{"compound": "monoclinic BaMo₂O₂(P₂O₇)₂", "space_group": "P2₁/c", "system": "at 300 K", "method": "r²SCAN+U", "median velocity of the phonons responsible for heat conduction [km/s]": 1.9}
{"compound": "Nd3Au3Bi4", "space_group": "I-43d", "system": "at 300 K", "method": "r²SCAN+rVV10", "median velocity of the phonons responsible for heat conduction [km/s]": 1.6}
{"compound": "MgB2O4", "space_group": "Pbcn", "system": "at 600 K", "method": "r2SCAN", "median phonon group velocity (heat-carrying modes, minimum-κ direction) [km/s]": 2.5, "median relaxation time τ of the heat carriers in the most thermally resistive direction [ps]": 1.1}
{"compound": "triclinic Ba₂PbO₃", "space_group": "P1̄", "system": "at 300 K", "method": "r2SCAN", "v_median of heat carriers along the axis of largest κ [km/s]": 1.3, "median relaxation time τ of the heat carriers in the direction of maximum thermal conductivity [ps]": 11}
{"compound": "M'-LuTaO4", "space_group": "P2/c", "system": "at 300 K", "method": "r2SCAN", "v_median of heat carriers along the axis of largest κ [km/s]": 1.9, "median relaxation time τ of the heat carriers in the direction of maximum thermal conductivity [ps]": 5.9}
{"compound": "orthorhombic Cu₂O₃", "space_group": "Fdd2", "system": "at 600 K", "method": "r2SCAN", "v_median of heat carriers along the axis of largest κ [km/s]": 2.5, "median relaxation time τ of the heat carriers in the direction of maximum thermal conductivity [ps]": 8.2}
{"compound": "orthorhombic Y₃NS₃", "space_group": "Pnma", "system": "at 600 K", "method": "r2SCAN", "median phonon group velocity (heat-carrying modes, minimum-κ direction) [km/s]": 2.2, "median relaxation time τ of the heat carriers in the most thermally resistive direction [ps]": 6.8}
{"compound": "In5S5Br", "space_group": "Pmn21", "system": "at 300 K", "method": "r2SCAN", "v_median of heat carriers along the axis of largest κ [km/s]": 1.0, "median relaxation time τ of the heat carriers in the direction of maximum thermal conductivity [ps]": 2.0}
{"compound": "orthorhombic Rb₂PtS₂", "space_group": "Immm", "system": "at 600 K", "method": "r²SCAN+rVV10", "median phonon group velocity (heat-carrying modes, minimum-κ direction) [km/s]": 1.4, "median relaxation time τ of the heat carriers in the most thermally resistive direction [ps]": 7.0}
{"compound": "alpha-V₂O₅", "space_group": "Pmmn", "system": "at 600 K", "method": "r²SCAN+rVV10", "median phonon group velocity (heat-carrying modes, minimum-κ direction) [km/s]": 2.1, "median relaxation time τ of the heat carriers in the most thermally resistive direction [ps]": 1.0}
{"compound": "trigonal BaPtRuO₆", "space_group": "P312", "system": "at 600 K", "method": "r2SCAN", "median phonon group velocity (heat-carrying modes, minimum-κ direction) [km/s]": 1.5, "median relaxation time τ of the heat carriers in the most thermally resistive direction [ps]": 5.1}
{"compound": "monoclinic GeAs", "system": "at 600 K", "method": "r²SCAN+rVV10", "median phonon group velocity (heat-carrying modes, minimum-κ direction) [km/s]": 0.84, "median relaxation time τ of the heat carriers in the most thermally resistive direction [ps]": 28}